Computed values

## Sr2ScAlO5 (space group Ima2)
r2SCAN results
constant-volume specific heat (Cv, 298 K): 0.536 J/g·K

## MnCo2NiN (space group P4/mmm)
r2SCAN results
Mn 3d projected DOS at the Fermi level (states/eV per Mn atom): 0.27
Co 3d projected DOS at the Fermi level (states/eV per Co atom): 0.81
Ni 3d projected DOS at the Fermi level (states/eV per Ni atom): 0.59
N 2p projected DOS at the Fermi level (states/eV per N atom): 0.19

## Cs4Cd2PbGe (space group Amm2)
r2SCAN results
per-atom electron population of the occupied Pb(6p) states: 3.9
band center ε_6p − E_VBM of occupied Pb states: -0.98 eV
per-atom electron population of the occupied Ge(4s) states: 1.8
band center ε_4s − E_VBM of occupied Ge states: -7.33 eV
per-atom electron population of the occupied Ge(4p) states: 3.9
band center ε_4p − E_VBM of occupied Ge states: -1.08 eV

## Cu12Au3Ga (space group P4/mmm)
r2SCAN results
average interband contribution to Im(ε) in the 800–2500 nm range: 22

## ZnInGaSe3S (space group P1)
r2SCAN and r2SCAN+rVV10 results
high-frequency relative permittivity: 6.41
ionic dielectric constant: 3.25
optical index n: 2.53
birefringence magnitude: 0.031
reflectance in the transparent region below the gap: 0.188
electronic polarizability: 26.5 Å³ per formula unit

## silicon monoarsenide (SiAs) (space group R-3m)
r2SCAN+rVV10 results
principal component of the electric field gradient at the silicon site: -2.04 ×10²¹ V/m²
silicon electric field gradient (EFG) asymmetry parameter: 0.00
principal component of the electric field gradient at the arsenic site: -9.75 ×10²¹ V/m²
arsenic electric field gradient (EFG) asymmetry parameter: 0.00
modulus of the arsenic nuclear quadrupole coupling e²Qq/h: 73.3 MHz
highest-frequency As NQR line: 36.7 MHz

## Cs3MoS4 (space group Pnma)
r2SCAN+rVV10 results
energy above the ground-state hull: 0.0 meV/atom
cohesive energy (E_coh): 3.83 eV atom⁻¹
density: 3.75 g/cm^3

## Li2EuGeS4 (space group I-42m)
r2SCAN results
elastic stiffness C11: 91.4 GPa
elastic stiffness C12: 26.9 GPa
elastic stiffness C13: 30.4 GPa
elastic stiffness C33: 57.8 GPa
elastic stiffness C44: 27.8 GPa
elastic stiffness C66: 29.4 GPa

## Y2MgCu3 (space group P-3m1)
r2SCAN results
unscreened plasma frequency: 3.47 eV
root mean square (RMS) electron velocity on the Fermi surface: 3.84 ×10⁵ m/s
ρλ: 16.9 ×10⁻¹⁶ Ω m²
ωp,min: 3.31 eV
ωp,max: 3.77 eV
ρ0λ along the best axis: 15.0 ×10⁻¹⁶ Ω m²

## CoNi3Cu3 (space group I4mm)
PBEsol+DMFT results
calculated VBM–CBM gap: 0.00 eV

## Li2Sn(OH)6·2H2O (space group P21/c)
r2SCAN+rVV10 results
per-atom electron population of the occupied H(1s) states: 0.3
band center ε_1s − E_VBM of occupied H states: -5.47 eV

## amorphous In41Sn23Zn22W14 oxide
r2SCAN+rVV10 results
remark: a learned potential made the glass
density: 6.69 g/cm^3

## NaLi2ErO3 (space group P21/c), (100) slab
r2SCAN results
remark: 4f levels left out
surface ionization energy: 4.12 eV

## LaPd6Cu6 (space group Immm)
r2SCAN results
density: 10.15 g/cm^3
E_hull (compound itself excluded from the hull): -1 meV/atom
cohesive energy (E_coh): 4.32 eV atom⁻¹
DOS at the Fermi level: 0.29 per eV per atom

## Sn5Se5S (space group C2/m)
r2SCAN+rVV10 results
rigidity modulus: 22.8 GPa
E: 59.7 GPa
Poisson's coefficient ν: 0.31
density: 5.82 g/cm^3
bulk modulus under hydrostatic loading: 51.0 GPa
elastic anisotropy index Aᵁ: 1.7

## Rb3CaPb2Br9 (space group P-3m1)
r2SCAN shifted to the HSE06 gap + spin-orbit coupling results
n∞: 1.92
high-frequency relative permittivity: 3.68
refractive index n (λ = 589 nm): 2.04
birefringence Δn at long wavelengths: 0.008
Δn(589 nm): 0.005
optical absorption edge at 1 μm⁻¹ (direct transitions only): 2.68 eV

## chalcopyrite CdSiSb2, point defect V_{Sb}
r2SCAN+rVV10 with HSE06 band edges results
remark: further charges may be stable
unpaired-electron count n_unp at a net charge of -1: 0.00
unpaired-electron count n_unp at a net charge of -2: 1

## YPdPtIn (space group P-3m1)
r2SCAN results
DOS at EF with SOC: 0.56 per eV per atom

## monoclinic ZrO2 (space group P21/c), C on O's site next to N on O's site
PBE0 results
remark: C_O(+6) may not be converged; a level of C_O–N_O may be missing
E_bind (positive if bound) for C_{O}⁺⁶ + N_{O}⁻¹ ⇌ (C_{O}–N_{O})⁺⁵: 3.07 eV

## YFe4B (space group P6/mmm)
r2SCAN + spin-orbit coupling results
magneto-crystalline anisotropy energy density K_MCA: -1.14 MJ/m³
magnetic anisotropy energy (MAE): -0.14 meV per magnetic atom
μ₀M_spin: 1.24 T

## C4HN5 (space group P21/c)
rVV10 results
calculated minimum vertical band gap: 3.786 eV

## Ba(N3)Br (space group P21/m)
HSE06 results
calculated lowest direct bandgap: 5.22 eV
calculated band gap with SOC: 5.08 eV
calculated min. direct gap (incl. SOC): 5.09 eV

## beta-CdP2 (space group P43212), Se on P's site, site 8b at 0.02 0.02 0.63, in the growth that favours it most
r2SCAN with HSE06 band edges results
remark: further charges may be stable
E_form (EF at midgap): 1.47 eV

## Pt7Zn12 (space group Pbam)
r2SCAN results
per-atom electron population of the occupied Pt(5d) states: 9.3
barycentre of the filled part of the Pt 5d band referenced to the Fermi energy: -3.71 eV
per-atom electron population of the occupied Zn(3d) states: 10
barycentre of the filled part of the Zn 3d band referenced to the Fermi energy: -7.64 eV

## CuNi9O10 (space group P-1)
r2SCAN+U results
effective mass of electrons: 6.50 m0

## C12H16Br2N2Na2O7S2 (space group C2), hole carriers
HSE06 + spin-orbit coupling results
remark: The holes are so heavy that they may hop rather than move in bands, which the calculation assumes
thermopower at 300 K for a doping level of 1e+18 cm⁻³: 779 μV K⁻¹
thermopower at 300 K for a doping level of 1e+19 cm⁻³: 581 μV K⁻¹
thermopower at 300 K for a doping level of 1e+20 cm⁻³: 381 μV K⁻¹
thermopower at 300 K for a doping level of 1e+21 cm⁻³: 175 μV K⁻¹

## cubic perovskite CaNiH3
r2SCAN results
rigidity modulus: 60 GPa
E: 151 GPa

## Hf3ZrSe8 (space group Pmmm)
r2SCAN results
density: 7.482 g/cm^3
average nearest-neighbor distance: 2.786 angstrom
unit cell dimension a: 4.808 angstrom
b-axis length: 6.560 angstrom
length of lattice vector c: 8.855 angstrom
average distance from the Se site to its 4 nearest neighbors: 2.834 angstrom

## Mg3In12Sn (space group P4/mmm)
r2SCAN results
calculated band gap with SOC: 0.00 eV

## MgPd6Cu5 (space group Immm)
r2SCAN results
reflectivity (450 nm): 56 %
reflectivity (550 nm): 62 %
reflectivity (633 nm): 64 %
reflectivity (650 nm): 64 %

## Th3P4-type La3Te4
PBEsol + spin-orbit coupling results
energy of the highest-frequency phonon mode: 17 meV

## Y3AuC (space group Pnma)
r2SCAN results
reflectivity (450 nm): 41 %
reflectivity (550 nm): 45 %
reflectivity (633 nm): 46 %
reflectivity (650 nm): 46 %